r²SCAN predicts that Cu2MgO4 in Pmna, no. 53 has a cell volume V (Z = 2) of 145.3 Å³.
DFT-LDA predicts that AgB2CuSe4 in I-4, no. 82 has a cell volume V (Z = 2) of 275.7 Å³.